Task: estimate the r²SCAN result for tetragonal FeCo₂Zn (space group P4/mmm, no. 123).
Answer: mean interband ε2 from 800 to 2500 nm 32

Task: estimate the r²SCAN result for orthorhombic RhPdP (space group Pnma, no. 62).
Answer: mean interband ε2 from 800 to 2500 nm 30

Q: What does r²SCAN give for Pd3AuBi2Sb6 (space group R-3)?
A: The mean interband ε2 from 800 to 2500 nm is 44.

Task: estimate the r²SCAN result for TaW3Mo8 (space group Cmmm).
Answer: mean interband ε2 from 800 to 2500 nm 25

Q: What does r²SCAN give for Sr5Si7 (space group P-62m)?
A: The mean interband ε2 from 800 to 2500 nm is 14.

Task: estimate the r2SCAN+rVV10 result for BaSc2Bi2 (space group I4/mmm).
Answer: mean interband ε2 from 800 to 2500 nm 5.2

Task: estimate the r²SCAN result for orthorhombic BaMg₂Sn₄ (space group Immm, no. 71).
Answer: mean interband ε2 from 800 to 2500 nm 13

Task: estimate the r2SCAN+U result for trigonal BiFeSbO₆ (space group P312, no. 149).
Answer: mean interband ε2 from 800 to 2500 nm 6.7

Q: What does r²SCAN give for Ti2NbC (space group R-3m)?
A: The mean interband ε2 from 800 to 2500 nm is 34.

Q: What does r²SCAN give for rhombohedral La₃Pd₈Ag (space group R3m, no. 160)?
A: The mean interband ε2 from 800 to 2500 nm is 38.

Task: estimate the r²SCAN result for Zr3Rh4Cu (space group Pmmm).
Answer: mean interband ε2 from 800 to 2500 nm 26

Task: estimate the r²SCAN result for LaNiPdSb2 (space group P4/nmm).
Answer: mean interband ε2 from 800 to 2500 nm 30

Q: What does r²SCAN give for orthorhombic Y₂PdSi₃ (space group Imm2, no. 44)?
A: The mean interband ε2 from 800 to 2500 nm is 25.

Task: estimate the r²SCAN result for hexagonal Ta₃SiS₆ (space group P6₃/mcm, no. 193).
Answer: mean interband ε2 from 800 to 2500 nm 4.0

Q: What does r²SCAN give for rhombohedral AgAu₆ (space group R3̄, no. 148)?
A: The mean interband ε2 from 800 to 2500 nm is 8.8.

Q: What does r²SCAN give for orthorhombic CaZr₂N₃ (space group Immm, no. 71)?
A: The mean interband ε2 from 800 to 2500 nm is 6.6.

Q: What does r2SCAN+rVV10 give for TlSe-type InGaSe₂?
A: The mean interband ε2 from 800 to 2500 nm is 6.4.

Task: estimate the r²SCAN result for monoclinic TiRhPt₄ (space group C2/m, no. 12).
Answer: mean interband ε2 from 800 to 2500 nm 69

Q: What does r²SCAN give for tetragonal Co₂FeAl (space group P4/mmm, no. 123)?
A: The mean interband ε2 from 800 to 2500 nm is 20.

Task: estimate the r²SCAN result for tetragonal TiCuAl₂ (space group P4/mmm, no. 123).
Answer: mean interband ε2 from 800 to 2500 nm 30

Q: What does r²SCAN give for tetragonal Pd₁₄InTe (space group P4/mmm, no. 123)?
A: The mean interband ε2 from 800 to 2500 nm is 54.

Q: What does r²SCAN give for monoclinic Y₂IrGe₂ (space group C2/m, no. 12)?
A: The mean interband ε2 from 800 to 2500 nm is 24.

Task: estimate the r²SCAN result for orthorhombic IrAlSi (space group Pmn2₁, no. 31).
Answer: mean interband ε2 from 800 to 2500 nm 12

Q: What does r²SCAN give for Ta2RhPd6 (space group C2/m)?
A: The mean interband ε2 from 800 to 2500 nm is 43.